Computed values

Boltzmann equation in r2SCAN+U, with Ga's mass set to 27 gives gallium vanadium oxide (Ga$_2$VO$_4$) (space group P4$_1$22) (temperature: 300, grain: 50, mass of: Ga, mass: 27.0) a mean width of the phonons, as a share of their frequency, at 300 K by the Boltzmann equation in r2SCAN+U, with one element's mass changed of 0.61 %, a share of the lattice thermal conductivity that is tunnelling between modes at 300 K by the Boltzmann equation in r2SCAN+U, with one element's mass changed of 2.04 %, a share of the heat-carrying phonons' scattering that is by four-phonon collisions at 300 K by the Boltzmann equation in r2SCAN+U, with one element's mass changed of 2.1 % and a free path beyond which half of the heat is carried at 300 K by the Boltzmann equation in r2SCAN+U, with one element's mass changed of 145.2 nm.